Computed values

r2SCAN gives YCd2 (P6/mmm) a cell volume (Z = 1) of 72.93 Å³.
HSE06 gives AgIrS2 (R-3m) a unit cell volume (hexagonal axes, Z = 3) of 236.1 Å³.
PBE predicts that TaRuS₄ (P2₁/c, No. 14) has a unit cell volume (12 atoms) of 203.6 Å³.
r2SCAN gives Ir₇Al (Fm3̄m, No. 225) a unit cell volume (32 atoms) of 451.5 Å³.
HSE06 predicts that CsCl-type RbI (Pm-3m) has a unit cell volume (2 atoms) of 89.04 Å³.
PBEsol predicts that GdAgTe₂ (P4̄2₁m, No. 113) has a unit-cell volume of 229.6 Å³, a number of formula units Z of 2 and a volume per atom of 28.70 Å³.
HSE06 predicts that CdGeAs₂ (C2, No. 5) has a unit cell volume of 203.4 Å³ and a number of formula units Z of 2.
PBEsol gives GaCdInO₄ (R3m, No. 160) a unit cell volume (hexagonal axes) of 267.2 Å³, a number of formula units Z of 3 and a volume per atom of 12.72 Å³.
LDA gives AuCu3-type YTl₃ a volume of the conventional unit cell of 98.28 Å³, a number of formula units Z of 1 and a volume per atom of 24.57 Å³.
PET-OMat-S (machine-learned potential) predicts that SrLiZn (P4/nmm) has a cell volume (Z = 2) of 166.4 Å³.
r2SCAN+SOC gives Ir₅Pt (P4/mmm, No. 123) a unit cell volume (6 atoms) of 86.44 Å³.
r2SCAN+rVV10 gives LaBi₂ScO₆ (P1, No. 1) a cell volume (Z = 8) of 1178 Å³ and a volume per atom of 14.73 Å³.
PET-OMAD-S (machine-learned potential) gives Hf₃SnO₈ (Pmmm, No. 47) a volume of the unit cell (Z = 1) of 128.2 Å³.
HSE06+D3 predicts that Kr (P6₃/mmc, No. 194) has a cell volume of 113.2 Å³ and a number of atoms in the cell of 2.
vdW-DF2 gives YCoH₆ (R3̄m, No. 166) a unit cell volume (hexagonal axes, 24 atoms) of 191.2 Å³.
r2SCAN gives Sr₂BiI (R3̄m, No. 166) a cell volume (hexagonal axes, Z = 3) of 496.1 Å³.
LDA gives TiSnSe₄ (C2/m, No. 12) a cell volume (Z = 2) of 277.6 Å³.
PET-OMat-S (machine-learned potential) predicts that Ti₆RuFe (I4/mmm, No. 139) has a cell volume (16 atoms) of 247.4 Å³.
PBEsol gives YInSSe (R3m) a volume of the conventional unit cell (hexagonal axes) of 313.4 Å³ and a number of formula units Z of 3.
PBEsol predicts that HgSbP (R3m, No. 160) has a conventional cell volume (hexagonal axes, Z = 3) of 221.9 Å³ and a volume per atom of 24.66 Å³.
HSE06 gives BaGeAs₈O₁₂F₆ (P2/m, No. 10) a volume of the conventional unit cell of 501.8 Å³ and a number of formula units Z of 1.
r2SCAN gives LiYZnN₂ (P3m1, No. 156) a conventional cell volume of 57.95 Å³ and a number of formula units Z of 1.
HISS predicts that NaAgMgSiTe₄ (I4̄, No. 82) has a cell volume V of 523.5 Å³ and a number of formula units Z of 2.
PBEsol gives Fr₃RbAu₄ (Pmmm, No. 47) a volume of the conventional unit cell of 289.9 Å³ and a number of formula units Z of 1.
PBEsol gives CdCu₄S₅ (R3m, No. 160) a volume of the unit cell (hexagonal axes, 30 atoms) of 546.0 Å³.
PBEsol gives AgGa₇Al₈Sb₁₆ (P1, No. 1) a unit cell volume (Z = 1) of 925.1 Å³ and a volume per atom of 28.91 Å³.
LDA gives ZnTiF₆ (P3̄1c, No. 163) a volume of the unit cell of 174.4 Å³ and a number of formula units Z of 2.
r2SCAN predicts that zinc-blende SrO (remark: doubtful: two programs disagree under PBEsol) has a unit cell volume (8 atoms) of 175.4 Å³.
r2SCAN gives CuFeS₂ (P4̄2m, No. 111) a unit cell volume of 152.2 Å³ and a number of formula units Z of 2.
r2SCAN gives Sc₂RuPd (Fm3̄m, No. 225) a volume of the unit cell (16 atoms) of 271.6 Å³.
r2SCAN gives Cd₂Zn₃Se₂Te₃ (R3m, No. 160) a unit cell volume (hexagonal axes) of 861.3 Å³ and a number of formula units Z of 3.
PBEsol predicts that Sc₃RuGa₂Zn₃ (P6̄2m, No. 189) has a unit cell volume of 152.0 Å³ and a number of formula units Z of 1.